K3Pu2O7 (No. 36) | r²SCAN+U | magnetisation μ_0M 0.059 T
SrCa2Ni9 (R-3m) | DFT-r2SCAN | magnetisation μ_0M 0.21 T | spin polarisation P(E_F) -56 %